Simulation summary

Ag<sub>2</sub>GeS<sub>2</sub>Se (Cmc2<sub>1</sub>) was studied in PET-OMat-S (machine-learned potential), where its cell volume equals 579.8 Å³, its number of atoms in the cell equals 24 and its volume per atom equals 24.16 Å³.

Fe<sub>2</sub>Ir<sub>5</sub>Ni<sub>2</sub>Si (P4/mmm) was studied in LDA, where its volume of the unit cell equals 122.0 Å³ and its number of atoms in the cell equals 10.

WNbMo<sub>2</sub> (P2/m) was studied in PBEsol, where its unit-cell volume (4 atoms) equals 63.60 Å³ and its volume per atom equals 15.90 Å³.

Pd4CdAg2 (Immm) was studied in PBEsol, where its volume of the unit cell equals 218.9 Å³, its number of formula units Z equals 2 and its volume per atom equals 15.64 Å³.

Within PET-OMat-S (machine-learned potential), CoRh<sub>3</sub>As<sub>4</sub>S<sub>4</sub> (R3) is found to have a unit cell volume (hexagonal axes) of 577.0 Å³ and a number of atoms in the cell of 36.

Ti<sub>3</sub>Rh<sub>2</sub>Pt<sub>2</sub> (C2/m) was studied in r2SCAN, where its conventional cell volume equals 210.7 Å³ and its number of formula units Z equals 2.

PtTh2N2 (P-3m1) was studied in r2SCAN+rVV10, where its unit-cell volume equals 97.25 Å³ and its number of atoms in the cell equals 5.

Within r2SCAN, InAlPSb (P-4m2) is found to have a volume of the conventional unit cell of 218.3 Å³ and a number of atoms in the cell of 8.

Within r2SCAN, Ag<sub>2</sub>Au<sub>2</sub>SnPbO<sub>4</sub> (C2) is found to have a unit cell volume of 347.2 Å³, a number of formula units Z of 2 and a volume per atom of 17.36 Å³.

Within mBEEF, Li2RbSbBr6 (R-3) is found to have a unit cell volume (hexagonal axes) of 1044 Å³ and a number of formula units Z of 3.

CsPuBr2Cl6 (P-1) was studied in r2SCAN+U, where its unit cell volume (10 atoms) equals 358.5 Å³.

Within PBE, GaN (P-6m2) is found to have a unit cell volume (2 atoms) of 20.64 Å³.

LaCuO<sub>2</sub> (P6<sub>3</sub>/mmc) was studied in SevenNet-0 (machine-learned potential), where its cell volume (8 atoms) equals 146.4 Å³.

Within PBE+D4, ordered InP<sub>0.5</sub>As<sub>0.5</sub> (P3m1) is found to have a conventional cell volume of 109.0 Å³ and a number of atoms in the cell of 4.

chalcopyrite BeSiP<sub>2</sub> was studied in r2SCANh, where its volume of the unit cell (Z = 4) equals 265.9 Å³.

Within r2SCAN+rVV10, SnF4 (Cmmm) is found to have a conventional cell volume of 126.1 Å³ and a number of formula units Z of 2.